DFT results

Task: estimate the r2SCAN result for Nd3AgSiS7 (P63).
Answer: distance to the next valence band 0.00 eV